DFT results

CdHg₂Se₄Te₂Zn₃ [Cm]; MACE-MPA-0 (machine-learned potential); volume of the conventional unit cell (Z = 2) 698.0 Å³
AlHfInTi [P4mm]; TM; volume of the conventional unit cell 73.68 Å³; number of formula units Z 1
F₂STa [P4/mmm]; PET-MAD-S 1.6 (machine-learned potential); volume of the conventional unit cell (Z = 1) 77.29 Å³; volume per atom 19.32 Å³
Ba2Sr2P2O [I4/mmm]; HSE06; volume of the conventional unit cell (14 atoms) 397.5 Å³; volume per atom 28.39 Å³